Calculated properties

Ca2Ir2In in C2/c, no. 15
functional: r²SCAN
energy above hull: 33 meV/atom
cohesive energy: 4.69 eV/atom
states at Fermi level: 0.58 per eV per atom
unenhanced Sommerfeld coefficient: 6.85 mJ/(mol K²)
density: 8.59 g/cm³
formation energy with spin-orbit coupling: -0.512 eV/atom